compound, space group, functional, result
Mn3Os3SiAs2, P-62m, r2SCAN, unit cell volume (9 atoms) 130.2 Å³
cesium rubidium telluride (CsRb₅Te₃), Pnma, HSEsol, unit cell volume (Z = 4) 1744 Å³
Nb4N5, I4/m, r2SCAN, unit cell volume (18 atoms) 202.5 Å³
nickel oxide (Ni₂O), Pn-3m, r2SCAN, unit cell volume (6 atoms) 68.04 Å³
MgSnP2, I-42d, HSE06+D3, unit cell volume 383.4 Å³; number of formula units Z 4; volume per atom 23.96 Å³
Ca4Hf3O10, I4/mmm, PBEsol, unit cell volume (Z = 2) 461.0 Å³; volume per atom 13.56 Å³
boron monoselenide, P-3m1, HSE06+D3, unit cell volume (Z = 2) 62.36 Å³; volume per atom 15.59 Å³
Ti2NbSnS8, P2/m, rVV10, unit cell volume 250.2 Å³; number of formula units Z 1
Ba9Dy4Ga2O18, P-3, HSE06, unit cell volume (Z = 2) 1096 Å³; volume per atom 16.61 Å³
barium beryllium nitride (Ba₂BeN₂), I4/mmm, r2SCAN, unit cell volume 204.6 Å³; number of atoms in the cell 10
Zr3N4, Fd-3m, PBE, unit cell volume (56 atoms) 763.5 Å³
MnGe₂Te₄, R-3m, r2SCAN+rVV10, unit cell volume (hexagonal axes) 571.2 Å³; number of formula units Z 3; volume per atom 27.20 Å³
V2C, Pbcn, r2SCAN, unit cell volume 129.5 Å³; number of formula units Z 4
tungsten zirconium titanium nitride (WZr₄TiN₆), P4mm, r2SCAN, unit cell volume 136.1 Å³; number of formula units Z 1
K3TlF4, Pm-3m, r2SCAN+D3(BJ)-ATM, unit cell volume 154.9 Å³; number of atoms in the cell 8; volume per atom 19.37 Å³
manganese aluminum germanide (Mn₂AlGe₂), Cmmm, r2SCAN, unit cell volume (100 atoms) 1688 Å³; volume per atom 16.88 Å³
Tl₂CdGeS₄, I-42m, r2SCAN+rVV10, unit cell volume 390.7 Å³; number of formula units Z 2
CoFe₇ intermetallic, Fm-3m, r2SCAN, unit cell volume 381.8 Å³; number of atoms in the cell 32
hafnium titanate, I-4m2, MACE-MPA-0 (machine-learned potential), unit cell volume (12 atoms) 156.2 Å³
ZrSe₂S₆, C2/m, r2SCAN+D3(BJ), unit cell volume 398.3 Å³; number of formula units Z 2
Ru2Pd5Ge2Si2, P3m1, PBEsol, unit cell volume 164.1 Å³; number of atoms in the cell 11
PtSTe, F-43m, r2SCAN0, unit cell volume (Z = 16) 1180 Å³
La4Ti3O12, R-3, HSEsol, unit cell volume (hexagonal axes) 678.3 Å³; number of formula units Z 3
TaMn intermetallic, Pm-3m, PET-OMAD-S (machine-learned potential), unit cell volume (Z = 1) 27.61 Å³